| formula | space group | system | functional | remark | result | observed |
|---|---|---|---|---|---|---|
| PrNi2B2C | I4/mmm, No. 139 | - | r2SCAN meta-GGA | - | plasma frequency ωp 4.57 eV; vF,rms 5.08 ×10⁵ m/s; λ × ρ0 12.4 ×10⁻¹⁶ Ω m²; minimum plasma energy ħω_p 3.90 eV; maximum Drude plasma frequency 4.87 eV; ρλ product along the best axis 10.6 ×10⁻¹⁶ Ω m² | - |
| LaOS | Cmce, No. 64 | - | r2SCAN meta-GGA | - | rigidity modulus 42.6 GPa; Young's modulus of elasticity 111 GPa; Poisson ratio 0.30; mass density 5.29 g/cm3; K 92.5 GPa; universal anisotropy index A^U 0.52 | - |
| Sb4(P2Se6)3 | P21/c | As on Se's site, site 4e at 0.16 0.65 0.11 | r2SCAN+rVV10 with HSE06 band edges | - | free-to-bound emission linewidth at 300 K (electron capture in charge state 0) 0.38 eV | - |
| SrGeBr4 | C2, No. 5 | - | GGA-PBEsol | - | calculated maximum bandgap in the neighbourhood of the Fermi energy 2.883 eV; calculated highest occupied to lowest unoccupied eigenvalue gap 2.883 eV | - |
| Cs2PdI2Br4 | I4/mmm | (101) surface, ending in half a plane of I over I, from the bulk band edges | r2SCAN+rVV10 | - | conduction band minimum below the vacuum level 5.4 eV | - |
| LiCa2SiN3 | P21/c, No. 14 | 600 K | r2SCAN meta-GGA | - | lattice component of thermal conductivity (κl) 2.1 W/(m K); lattice thermal conductivity κ_pure of isotopically pure material 2.1 W/(m K); lattice thermal conductivity κL for 100 nm grains 1.9 W/(m K); phononic thermal diffusivity 0.71 mm²/s; CV/V 2.99 MJ/(m³ K); heat-capacity-weighted anharmonic phonon linewidth as a percentage of frequency 5.6 | - |
| a-Ge24As37Se39 | - | - | r2SCAN+rVV10 | a learned potential made the glass; this method failed its lab check; its conductivities tend to be low | kAF (T = 100 K) 0.149 W/(m K); kAF (T = 150 K) 0.160 W/(m K); kAF (T = 200 K) 0.165 W/(m K); kAF (T = 250 K) 0.167 W/(m K); kAF (T = 400 K) 0.170 W/(m K); kAF (T = 500 K) 0.170 W/(m K) | - |
| K2Bi2PaS6 | C2/m, No. 12 | - | HSE06 hybrid DFT | - | calculated smallest direct gap 2.12 eV | - |
| NbRhNi | P63/mmc, No. 194 | - | GGA-PBEsol | - | mass density 10.30 g/cm3; mean nearest-neighbour distance 2.510 Å; lattice parameter along the a axis 4.230 Å; c 5.294 Å; average of the 11 shortest interatomic distances from the Nb site 2.662 Å | - |
| K4Np3VS8 | R-3m, No. 166 | - | r2SCAN+rVV10 | - | calculated band gap including spin-orbit coupling 0.00 eV | - |
| M-GdTaO4 | - | - | r2SCAN meta-GGA | - | electron occupation of the 2p subshell per oxygen atom 4.9; centroid of the occupied O 2p PDOS (E_VBM = 0) -2.12 eV | - |
| ZnFe2O4 | R3m, No. 160 | - | r2SCAN+U | - | E_above_hull 18 meV atom⁻¹; mass density 5.34 g/cm3 | ZnFe2O4 (franklinite, Fd-3m): density = 5.21 g/cm³ |
| CuC4ONH7Cl | C2/m, No. 12 | - | r2SCAN+rVV10 | - | phonon free energy Fph(50 K) 204 meV atom⁻¹; phonon free energy Fph(100 K) 203 meV atom⁻¹; phonon free energy Fph(200 K) 195 meV atom⁻¹; phonon free energy Fph(298 K) 184 meV atom⁻¹; phonon free energy Fph(600 K) 127 meV atom⁻¹; phonon free energy Fph(1000 K) 15 meV atom⁻¹ | - |
| Li6Si2O7 | P-421m, No. 113 | - | G0W0 with the Bethe-Salpeter equation (from r2SCAN) | estimated for the indirect exciton, with the direct one at 7.31 eV | calculated optical bandgap at the G0W0/BSE level 7.12 eV | - |
| LaScZn4 | P6/mmm, No. 191 | - | r2SCAN meta-GGA | - | relative spread of the superconducting gap Δk across the Fermi surface in r2SCAN 46 %; ξ0 (clean limit, r2SCAN) 384 nm; London magnetic penetration depth of the defect-free crystal from r2SCAN 66 nm; electron–phonon coupling constant times mean square phonon energy 88.5 meV²; logarithmic average phonon frequency ω_log in r2SCAN 10.9 meV | - |
| BaNi2Ga2 | Fddd, No. 70 | - | r2SCAN meta-GGA | - | enthalpy of formation -0.4 eV atom⁻¹ | - |
| Ru4RhAl5 | P4/mmm, No. 123 | - | GGA-PBEsol | - | electronic density of states near the Fermi level (within about 0.4 eV) 0.633 states/eV per atom | - |
| C5H5BrN2 | P21/c, No. 14 | - | r2SCAN+rVV10 | - | E_above_hull 279 meV atom⁻¹; cohesive energy per atom 4.76 eV atom⁻¹; mass density 2.04 g/cm3 | - |
| VCrAs2 | Pmc21, No. 26 | - | PBEsol+DMFT | - | highest long-lived on-site d-electron moment in the paramagnetic (PM) phase 0.700 Bohr magnetons; maximum short-time (τ = 0) d-shell moment 2.136 Bohr magnetons; quasiparticle mass enhancement factor m*/mb 1.594 | - |
| Mg3Pd2Ga4 | C2/m, No. 12 | - | r2SCAN meta-GGA | - | unscreened Drude plasma frequency ħω_p 6.10 eV; minimum Drude plasma frequency over polarization directions 5.38 eV; first (lowest) plasmon energy 14.05 eV; −Re(ε)/Im(ε) at a wavelength of 633 nm 0.39; opaque-surface solar absorptance α_sol 32 %; light transmittance τv of a 10 nm layer 21 % | - |
| PtGe2 deposited on AlGaSb2 (001) | - | - | r2SCAN with HSE06 band edges | this method failed a lab check: a barrier's change between two contacts on one III–V crystal; this method failed a lab check: a barrier's change between two nitrides or other such compounds on Si or Ge | n-SBH 0.55 eV; p-SBH 0.29 eV | - |
| RbCd(CO3)F | P-6c2, No. 188 | positive charge carriers (holes) | HSE06 + spin-orbit coupling | The holes are so heavy that they may hop rather than move in bands, which the calculation assumes | thermoelectric power at 300 K and a carrier density of 1e+18 cm⁻³ 850 μV K⁻¹; thermoelectric power at 300 K and a carrier density of 1e+19 cm⁻³ 652 μV K⁻¹; thermoelectric power at 300 K and a carrier density of 1e+20 cm⁻³ 453 μV K⁻¹; thermoelectric power at 300 K and a carrier density of 1e+21 cm⁻³ 255 μV K⁻¹ | - |
| Tb2Cr2C3 | C2/m, No. 12 | - | r2SCAN meta-GGA | - | enthalpy of formation -0.4 eV atom⁻¹ | - |
| NaTl2TiBr6 | P-1, No. 2 | - | r2SCAN+U+rVV10 shifted to the HSE06 gap | - | long-wavelength refractive index 2.03; ion-clamped dielectric constant 4.10; real part of the complex refractive index at 589 nm 2.10; long-wavelength birefringence 0.031; Δn at 589 nm 0.042; energy at which direct absorption first reaches 1 per micrometre 2.73 eV | - |